Simulation summary

Calculations on Sc4AlBN6 [No. 156] with DFT (r2SCAN) yield a volume of the unit cell (Z = 1) of 149.5 Å³ and a volume per atom of 12.46 Å³.
With DFT (PBEsol), we obtain for PbSiGe6 [No. 38] a volume of the unit cell of 402.4 Å³ and a number of atoms in the cell of 16.